DFT (r2SCAN) predicts that Y3Ag4AsS8 in R-3m has an avg. Bader vol. (Ag) of 18.9 Å3, an avg. Bader vol. (Y) of 14.2 Å3, an avg. Bader vol. (As) of 16.3 Å3 and an avg. Bader vol. (S) of 25.0 Å3.
DFT (r2SCAN) gives zirconium copper arsenide (Zr2CuAs4) in P-4m2 an avg. Bader vol. (Zr) of 14.0 Å3, an avg. Bader vol. (Cu) of 14.1 Å3 and an avg. Bader vol. (As) of 21.9 Å3.
DFT (r2SCAN) gives Ti3Mn3Ge2Si in P-62m an avg. Bader vol. (Ti) of 11.0 Å3, an avg. Bader vol. (Mn) of 13.5 Å3, an avg. Bader vol. (Ge) of 21.2 Å3 and an avg. Bader vol. (Si) of 17.8 Å3.
DFT (r2SCAN) predicts that LaYAg2 intermetallic in P4/mmm has an avg. Bader vol. (La) of 23.8 Å3, an avg. Bader vol. (Y) of 18.2 Å3 and an avg. Bader vol. (Ag) of 30.5 Å3.